{"compound": "Rb₂MnU₂Se₆", "space_group": "C2/m, #12", "method": "r²SCAN+rVV10", "energy above the ground-state hull [meV/atom]": 31, "E_coh per atom [eV per atom]": 4.46, "N(EF) [per eV per atom]": 0.24, "bare electronic specific heat coefficient γ [mJ/(mol K²)]": 6.2, "volumetric mass density [g/cc]": 5.59, "formation energy per atom including spin-orbit coupling [eV per atom]": -1.437}
{"compound": "CePdIn₄", "space_group": "Cmcm, #63", "method": "r2SCAN", "energy above the ground-state hull [meV/atom]": 0.0, "E_coh per atom [eV per atom]": 3.54, "N(EF) [per eV per atom]": 0.36, "bare electronic specific heat coefficient γ [mJ/(mol K²)]": 5.10, "volumetric mass density [g/cc]": 8.21}
{"compound": "AgCu₂MnSe₄", "space_group": "I4̄2m, #121", "method": "r2SCAN", "energy above the ground-state hull [meV/atom]": 78, "E_coh per atom [eV per atom]": 3.31, "N(EF) [per eV per atom]": 0.51, "bare electronic specific heat coefficient γ [mJ/(mol K²)]": 9.60, "volumetric mass density [g/cc]": 5.64}
{"compound": "Ag13Au2", "space_group": "P-1", "method": "r2SCAN", "energy above the ground-state hull [meV/atom]": 5, "E_coh per atom [eV per atom]": 2.97, "N(EF) [per eV per atom]": 0.25, "bare electronic specific heat coefficient γ [mJ/(mol K²)]": 9.0, "volumetric mass density [g/cc]": 11.49, "formation energy per atom including spin-orbit coupling [eV per atom]": -0.029}